Simulation summary

Calculations on AlC3N5 (space group P2_1/c) with r2SCAN+rVV10 yield a unit cell volume of 338.4 Å³, a number of atoms in the cell of 36 and a volume per atom of 9.400 Å³.